{"compound": "chalcopyrite MgSiAs2", "space_group": "I-42d", "system": "Te substituting for Si, 1 in 8", "method": "r2SCAN", "energy of substitution [eV]": 2.4}
{"compound": "TaSn2PtSe8", "space_group": "P3m1, No. 156", "system": "S replacing Se (site 5 of 8), 1/32 substitution", "method": "r2SCAN+rVV10", "energy of substitution [eV]": -0.1}
{"compound": "Ti3TaRu2", "space_group": "P4/mmm, No. 123", "system": "Mo replacing Ta, 1/4 substitution", "method": "PBEsol", "energy of substitution [eV]": 0.0}
{"compound": "bixbyite In2O3", "space_group": "Ia-3", "system": "Rh substituting for In (site 1 of 2), 1 in 16", "method": "LDA", "remark": "doubtful: it includes the strain energy of another functional's geometry", "energy of substitution [eV]": 2.3}
{"compound": "LiMgPdSn-type CrFeCoGa", "system": "Ni replacing Cr, 1/8 substitution", "method": "r2SCAN", "remark": "doubtful: the cells may be in different spin or electronic states, so their differences needn't come from the stated change", "energy of substitution [eV]": 1.5}
{"compound": "Cu2GeS3", "space_group": "Imm2", "system": "As substituting for S (next to 3 Cu and 1 Ge), 1 in 15", "method": "rev-vdW-DF2", "remark": "doubtful: it includes the strain energy of another functional's geometry", "energy of substitution [eV]": 1.4}
{"compound": "Ta5Si3", "space_group": "Fmmm, No. 69", "system": "Mn replacing Si (10-fold site), 1/12 substitution", "method": "MACE-MPA-0 (machine-learned potential)", "energy of substitution [eV]": 1.7}
{"compound": "δ′-NbN", "space_group": "P63/mmc", "system": "In substituting for Nb, 1 in 18", "method": "rev-vdW-DF2", "remark": "doubtful: it includes the strain energy of another functional's geometry", "energy of substitution [eV]": 5.1}
{"compound": "Sc3AgIn2", "space_group": "P-3m1, No. 164", "system": "Au replacing Ag, 1/6 substitution", "method": "PBEsol", "energy of substitution [eV]": -0.9}
{"compound": "TaNbAl2", "space_group": "P4/mmm, No. 123", "system": "W replacing Ta, 1/8 substitution", "method": "r2SCAN", "energy of substitution [eV]": 0.7}
{"compound": "Fe3Pd13", "space_group": "Amm2, No. 38", "system": "Pt replacing Pd (site 3 of 7), 1/26 substitution", "method": "r2SCAN+rVV10", "remark": "doubtful: it includes the strain energy of another functional's geometry", "energy of substitution [eV]": -0.1}